| formula | symmetry | method | result |
|---|---|---|---|
| Co2(PO4)Cl | C2/c, monoclinic | r²SCAN+U | mean Bader charge on cobalt atoms 1.42 e; mean Bader charge on phosphorus atoms 3.88 e; mean Bader charge on oxygen atoms -1.51 e; mean Bader charge on chlorine atoms -0.66 e |
| Sr2CuCrO3S | P4/nmm | r²SCAN | mean Bader charge on strontium atoms 1.56 e; mean Bader charge on copper atoms 0.43 e; mean Bader charge on chromium atoms 1.75 e; mean Bader charge on oxygen atoms -1.37 e; mean Bader charge on sulfur atoms -1.18 e |
| MoCo2Zn intermetallic | P4/mmm, tetragonal | r²SCAN | mean Bader charge on molybdenum atoms 0.43 e; mean Bader charge on cobalt atoms -0.25 e; mean Bader charge on zinc atoms 0.08 e |
| yttrium platinum silicide YPt2Si2 | I4/mmm, tetragonal | r²SCAN | mean Bader charge on yttrium atoms 1.80 e; mean Bader charge on platinum atoms -1.37 e; mean Bader charge on silicon atoms 0.47 e |
| WO3 (tungstia) | Cmcm, orthorhombic | r²SCAN | mean Bader charge on tungsten atoms 3.19 e; mean Bader charge on oxygen atoms -1.06 e |
| Ca3Au3Zn2 intermetallic | Cmcm, orthorhombic | r²SCAN | mean Bader charge on calcium atoms 1.41 e; mean Bader charge on gold atoms -1.39 e; mean Bader charge on zinc atoms -0.03 e |
| RaTiSi2O7 | P-1, triclinic | r²SCAN | mean Bader charge on radium atoms 1.73 e; mean Bader charge on titanium atoms 2.26 e; mean Bader charge on silicon atoms 3.34 e; mean Bader charge on oxygen atoms -1.53 e |
| MgPtZn intermetallic | P-62m, hexagonal | r²SCAN | mean Bader charge on magnesium atoms 1.61 e; mean Bader charge on platinum atoms -1.90 e; mean Bader charge on zinc atoms 0.28 e |
| Rb2PtPo2 | Immm, orthorhombic | r²SCAN+rVV10 | mean Bader charge on rubidium atoms 0.76 e; mean Bader charge on platinum atoms -0.63 e; mean Bader charge on polonium atoms -0.44 e |
| gadolinium zirconium oxide Gd3ZrO | Pm-3m, cubic | r²SCAN | mean Bader charge on gadolinium atoms 0.82 e; mean Bader charge on zirconium atoms -0.96 e; mean Bader charge on oxygen atoms -1.49 e |
| MoRh6In intermetallic | P4/mmm, tetragonal | r²SCAN | mean Bader charge on molybdenum atoms 1.10 e; mean Bader charge on rhodium atoms -0.31 e; mean Bader charge on indium atoms 0.78 e |
| Sc6Sb3As2Se | C2/m, monoclinic | r²SCAN | mean Bader charge on scandium atoms 1.62 e; mean Bader charge on antimony atoms -1.57 e; mean Bader charge on arsenic atoms -1.78 e; mean Bader charge on selenium atoms -1.45 e |